At the PET-MAD, harmonic, at constant volume, on a structure that the potential relaxed and DFT didn't level, monoclinic Sc2SnO5 [C2/c] shows a harmonic vibrational heat capacity at T = 298 K using a machine-learning force field (MLFF) of 151.2 J/(mol K).